LiNbO3-type ZnSnO3 in R3c, No. 161, zinc-on-tin antisite (Zn_Sn) | r2SCAN with HSE06 band edges (remark: further charges may be stable) | charge-state transition level (1−/2−) referenced to the VBM: 1.60 eV | charge-state transition level (1−/2−) under the CBM: 1.54 eV
InAsS3 in Pnma, No. 62, sulfur-on-arsenic antisite (S_As) | r2SCAN+rVV10 with HSE06 band edges | charge-state transition level (1+/0) referenced to the VBM: 0.71 eV | charge-state transition level (1+/0) under the CBM: 0.95 eV | charge-state transition level (0/1−) referenced to the VBM: 0.81 eV | charge-state transition level (0/1−) under the CBM: 0.85 eV
SbAsSe3 in Pnma, No. 62, nitrogen replacing selenium (N_Se), on the 4c site with fractional coordinates (0.3, 0.25, 0.71) | r2SCAN+rVV10 with HSE06 band edges | charge-state transition level (0/1−) referenced to the VBM: 0.00 eV | charge-state transition level (0/1−) under the CBM: 0.93 eV
ZnAs2O4 in P2_1/c, No. 14, arsenic-on-zinc antisite (As_Zn) | DD-RSH-CAM | charge-state transition level (1+/0) referenced to the VBM: 3.82 eV | charge-state transition level (1+/0) under the CBM: 2.20 eV | charge-state transition level (0/1−) referenced to the VBM: 4.47 eV | charge-state transition level (0/1−) under the CBM: 1.54 eV
La3AgSiSe7 in P6_3, No. 173, magnesium replacing lanthanum (Mg_La) | r2SCAN with HSE06 band edges (remark: further charges may be stable) | charge-state transition level (1+/1−) referenced to the VBM: 0.16 eV | charge-state transition level (1+/1−) under the CBM: 2.20 eV
Ca2TiSnSi2O10 in P-1, No. 2, vacancy on the calcium sublattice (V_Ca) | DFT-HSE06 | charge-state transition level (1−/2−) referenced to the VBM: 1.56 eV | charge-state transition level (1−/2−) under the CBM: 3.49 eV
CuNbO3 in P21/c, interstitial H | DFT-HSE06 | charge-state transition level (1+/0) referenced to the VBM: 1.82 eV | charge-state transition level (1+/0) under the CBM: 0.00 eV
sapphire (Al2O3), zinc–titanium defect pair (Zn_Al–Ti_Al) | DFT-r2SCAN | charge-state transition level (2+/1+) referenced to the VBM: -0.20 eV | charge-state transition level (1+/0) referenced to the VBM: 0.20 eV | charge-state transition level (0/1−) referenced to the VBM: 4.16 eV | charge-state transition level (1−/2−) referenced to the VBM: 6.12 eV
monoclinic HfO2, magnesium–magnesium defect pair (Mg_Hf–Mg_Hf) | DFT-r2SCAN (remark: the host may rearrange around Mg_Hf–Mg_Hf(-1)) | charge-state transition level (1−/2−) referenced to the VBM: 0.81 eV
Ca2P2S6 in P2_1/c, No. 14, nitrogen replacing sulfur (N_S), site multiplicity 4, Wyckoff letter e, coordinates 0.08 0.19 0.93 | r2SCAN with HSE06 band edges | charge-state transition level (1+/0) referenced to the VBM: 0.78 eV | charge-state transition level (1+/0) under the CBM: 3.44 eV | charge-state transition level (0/1−) referenced to the VBM: 1.14 eV | charge-state transition level (0/1−) under the CBM: 3.09 eV
CaZn(CO3)2 in R-3, O vacancy | r2SCAN with HSE06 band edges | charge-state transition level (1−/2−) referenced to the VBM: 6.07 eV | charge-state transition level (1−/2−) under the CBM: 0.11 eV
BaZrF6 in Cmme, No. 67, potassium replacing barium (K_Ba) | r2SCAN with HSE06 band edges (remark: further charges may be stable) | charge-state transition level (0/1−) referenced to the VBM: 2.52 eV | charge-state transition level (0/1−) under the CBM: 6.19 eV
Cd4Te2SeS in I-42m, No. 121, vacancy on the tellurium sublattice (V_Te) | DD-RSH-CAM (remark: further charges may be stable) | charge-state transition level (2+/0) referenced to the VBM: 1.12 eV | charge-state transition level (2+/0) under the CBM: 0.65 eV
GeSi7 in P-43m, No. 215, indium replacing germanium (In_Ge) | DFT-HSE06 | charge-state transition level (0/1−) referenced to the VBM: 0.05 eV | charge-state transition level (0/1−) under the CBM: 0.92 eV
In2Se3 in Imm2, interstitial In | r2SCAN+rVV10 with HSE06 band edges (remark: further charges may be stable) | charge-state transition level (3+/1+) referenced to the VBM: 0.88 eV | charge-state transition level (3+/1+) under the CBM: 0.26 eV
Aurivillius-phase SrBi2Ta2O9 in Cmc21, Sr on Bi's site | DD-RSH-CAM (remark: further charges may be stable) | charge-state transition level (3+/2+) referenced to the VBM: 1.54 eV | charge-state transition level (3+/2+) under the CBM: 3.00 eV | charge-state transition level (2+/1−) referenced to the VBM: 1.64 eV | charge-state transition level (2+/1−) under the CBM: 2.90 eV
alpha-Si3N4, indium replacing silicon (In_Si), on the 6c site with fractional coordinates (0.08, 0.51, 0) | r2SCAN with HSE06 band edges (remark: further charges may be stable) | charge-state transition level (0/1−) referenced to the VBM: 1.00 eV | charge-state transition level (0/1−) under the CBM: 5.13 eV
MgHf2O5 in Cmcm, Hf on Mg's site | DFT-HSE06 (remark: further charges may be stable) | charge-state transition level (2+/0) referenced to the VBM: 5.56 eV | charge-state transition level (2+/0) under the CBM: 0.89 eV | charge-state transition level (0/1−) referenced to the VBM: 5.57 eV | charge-state transition level (0/1−) under the CBM: 0.88 eV | charge-state transition level (1−/2−) referenced to the VBM: 5.70 eV | charge-state transition level (1−/2−) under the CBM: 0.76 eV
monoclinic ZrO2, fluorine–carbon defect pair (F_i–C_O) | PBE0 (remark: C_O–F_i(-1) can rearrange into a lower defect; the host may rearrange around C_O–F_i(-1); C_O–F_i can rearrange into a lower defect) | charge-state transition level (1−/3−) referenced to the VBM: 4.14 eV
CaF2 in Fm-3m, No. 225, calcium divacancy (V_Ca–V_Ca) | DFT-HSE06 (remark: the host may rearrange around v_Ca–v_Ca(0); the host may rearrange around v_Ca–v_Ca(-1)) | charge-state transition level (0/1−) referenced to the VBM: 1.55 eV | charge-state transition level (0/1−) under the CBM: 7.90 eV
Li5La5Si4N12 in P-4b2, C on N's site, site 4g at 0.21 0.71 0 | DD-RSH-CAM | charge-state transition level (1+/0) referenced to the VBM: 1.23 eV | charge-state transition level (1+/0) under the CBM: 2.77 eV | charge-state transition level (0/1−) referenced to the VBM: 1.76 eV | charge-state transition level (0/1−) under the CBM: 2.24 eV
CuGaTeSe in Cc, No. 9, nitrogen replacing tellurium (N_Te) | r2SCAN+rVV10 with HSE06 band edges | charge-state transition level (0/1−) referenced to the VBM: 0.04 eV | charge-state transition level (0/1−) under the CBM: 1.32 eV
ZnSc2S4 in Fd-3m, No. 227, sulfur interstitial (S_i) | r2SCAN with HSE06 band edges | charge-state transition level (2+/1+) referenced to the VBM: 0.24 eV | charge-state transition level (2+/1+) under the CBM: 1.33 eV | charge-state transition level (1+/0) referenced to the VBM: 0.44 eV | charge-state transition level (1+/0) under the CBM: 1.13 eV
delafossite LaCuO2 in R-3m, No. 166, zirconium replacing lanthanum (Zr_La) | DD-RSH-CAM | charge-state transition level (1+/1−) referenced to the VBM: 4.15 eV | charge-state transition level (1+/1−) under the CBM: 0.61 eV
Ba(ClO3)2·H2O in C2/c, K on Ba's site | r2SCAN with HSE06 band edges (remark: further charges may be stable) | charge-state transition level (0/1−) referenced to the VBM: 1.77 eV | charge-state transition level (0/1−) under the CBM: 5.33 eV
C6H7BrO3 in P2_12_12_1, No. 19, fluorine replacing oxygen (F_O) | DFT-HSE06 | charge-state transition level (1+/0) referenced to the VBM: 2.50 eV | charge-state transition level (1+/0) under the CBM: 2.87 eV | charge-state transition level (0/1−) referenced to the VBM: 3.94 eV | charge-state transition level (0/1−) under the CBM: 1.43 eV
stannite Cu2CdSiTe4, indium replacing cadmium (In_Cd) | DFT-HSE06 | charge-state transition level (1+/0) referenced to the VBM: 1.15 eV | charge-state transition level (1+/0) under the CBM: 0.15 eV | charge-state transition level (0/1−) referenced to the VBM: 1.21 eV | charge-state transition level (0/1−) under the CBM: 0.09 eV
Sr2ZnP2 in Ibam, No. 72, vacancy on the strontium sublattice (V_Sr) | DFT-HSE06 | charge-state transition level (2+/0) referenced to the VBM: 0.22 eV | charge-state transition level (2+/0) under the CBM: 1.18 eV | charge-state transition level (0/2−) referenced to the VBM: 0.29 eV | charge-state transition level (0/2−) under the CBM: 1.11 eV
zinc-blende InP in F-43m, No. 216, vacancy–nitrogen defect pair (V_P–N_P) | DFT-r2SCAN | charge-state transition level (3+/1+) referenced to the VBM: -0.02 eV | charge-state transition level (1+/1−) referenced to the VBM: 0.72 eV
HgZnS2 in Pmn2_1, No. 31, lanthanum replacing mercury (La_Hg) | DFT-HSE06 | charge-state transition level (1+/0) referenced to the VBM: 1.48 eV | charge-state transition level (1+/0) under the CBM: 0.01 eV
zinc-blende GaAs, vacancy on the arsenic sublattice (V_As) | r2SCAN with HSE06 band edges | charge-state transition level (1+/0) referenced to the VBM: 0.73 eV | charge-state transition level (1+/0) under the CBM: 0.62 eV | charge-state transition level (0/1−) referenced to the VBM: 0.90 eV | charge-state transition level (0/1−) under the CBM: 0.45 eV | charge-state transition level (1−/3−) referenced to the VBM: 0.97 eV | charge-state transition level (1−/3−) under the CBM: 0.38 eV
zinc-blende ZnSe, tungsten replacing zinc (W_Zn) | DD-RSH-CAM | charge-state transition level (2+/1+) referenced to the VBM: 1.41 eV | charge-state transition level (2+/1+) under the CBM: 1.65 eV